First-principles data

formula  space group  theory  result
WPCl  P6̄m2  PBE+D3(BJ)  volume of the conventional unit cell (Z = 2) 101.3 Å³
Ru₂Co₃Si₅  P4/mmm  GGA-PBEsol  volume of the conventional unit cell 112.1 Å³; number of formula units Z 1
CsAuCuCl₃  Ama2  GGA-PBE  volume of the conventional unit cell 767.4 Å³; number of atoms in the cell 24; volume per atom 31.98 Å³
Ta₇WN₈  P3̄m1  MACE-MPA-0 (machine-learned potential)  unit cell volume 172.2 Å³; number of formula units Z 1
ordered Ba₀.₅Ca₀.₅SnO₃  P4/mmm  GGA-PBEsol  unit cell volume (10 atoms) 135.7 Å³
fcc Cu  -  GGA-PBE  cell volume (4 atoms) 47.94 Å³
NiAl4Ga  P4/mmm  TM  cell volume V (6 atoms) 96.98 Å³
AgHg₂InTe₃Se  Cm  PET-MAD-S 1.6 (machine-learned potential)  volume of the conventional unit cell 531.4 Å³; number of atoms in the cell 16
CeMg₂ Laves phase  -  MACE-MPA-0 (machine-learned potential)  unit cell volume 656.2 Å³; number of formula units Z 8; volume per atom 27.34 Å³
ordered In₀.₄Ga₀.₂Al₀.₄N  I4̄m2  mBEEF  unit cell volume 249.4 Å³; number of atoms in the cell 20
Ti₃WAl₄  C2/m  HSE  cell volume (16 atoms) 250.4 Å³
Rb₂K₂AuBr₂Cl  P2/m  LDA  volume of the unit cell (8 atoms) 273.3 Å³; volume per atom 34.16 Å³
NaBaF₃  Pm3̄m  GGA-PBE  cell volume 78.00 Å³; number of formula units Z 1
Sn2MoS3Te3  P3m1  optB86b-vdW  volume of the unit cell (9 atoms) 224.3 Å³; volume per atom 24.92 Å³
Mg₂CdZnO₄  Amm2  r²SCAN  cell volume 215.0 Å³; number of formula units Z 2; volume per atom 13.43 Å³
Cs₂KCrBr₆  Fm3̄m  r²SCAN  unit-cell volume (40 atoms) 1428 Å³; volume per atom 35.69 Å³
SnO  P2₁3  PET-OMat-S (machine-learned potential)  volume of the conventional unit cell 150.2 Å³; number of atoms in the cell 8; volume per atom 18.78 Å³
Sr₂Au₂GaSi  P6̄m2  r²SCAN  unit cell volume 149.3 Å³; number of formula units Z 1
Y3ScO6  R-3  r²SCAN  conventional cell volume (hexagonal axes) 846.0 Å³; number of atoms in the cell 60
corundum-type Mg₄Nb₂O₉  -  GGA-PBE  unit-cell volume 332.1 Å³; number of atoms in the cell 30
Mg₂GeO₄  I4̄2d  r²SCAN  volume of the conventional unit cell 338.0 Å³; number of formula units Z 4
CsRbPdCl4  Pmmm  N12  unit-cell volume 250.0 Å³; number of atoms in the cell 7
In2Al5As4Bi3  R3m  revPBE0+SOC  volume of the conventional unit cell (hexagonal axes) 1198 Å³; number of formula units Z 3; volume per atom 28.52 Å³
La₂Ag₃Cu₃Al₄  Amm2  MACE-MPA-0 (machine-learned potential)  unit cell volume (24 atoms) 454.9 Å³